| Compound | Space group | Theory | Volume of the conventional unit cell [Å³] | Number of atoms in the cell | Volume per atom [Å³] |
|---|---|---|---|---|---|
| K$_{5}$CmO$_{5}$ | C2/m | r²SCAN | 420.4 | 22 | 19.11 |